Computed values

HSE06 predicts that the (100) surface of LaSF (P4/nmm) (ending in LaSF over LaSF, from the bulk band edges) has an E_vac − E_VBM of 6.1 eV. HSE06 predicts that R-diniobium pentoxide (+2% biaxial strain in the (010) plane, other dimensions held) has a calculated electronic band gap of 4.0 eV. Measurements on unstrained Nb2O5 (U3O8 type) find a band gap of 3.3 eV. PBEsol predicts that KLaSe₂ (No. 166) has a lowest zone-center optical phonon frequency (negative if imaginary) of 93.18 cm-1, a direction-averaged lattice contribution to the thermal conductivity at 300 K of 3.556 W/m·K, a lattice thermal conductivity perpendicular to the c axis at 300 K of 4.583 W/m·K, a c-axis lattice thermal conductivity at 300 K of 1.503 W/m·K and an average lattice thermal conductivity of the isotopically pure crystal at 300 K of 3.624 W/m·K. r2SCAN predicts that Cr₄RhIr (No. 216) has a principal EFG component Vzz at the Cr site of -6.14 ×10²¹ V/m², a η of the EFG at Cr of 0.00, an abs(CQ) for Cr of 22.3 MHz, a highest ν_NQR(Cr) of 11.1 MHz, a principal EFG component Vzz at the Rh site of 0.00 ×10²¹ V/m² and a principal EFG component Vzz at the Ir site of 0.00 ×10²¹ V/m².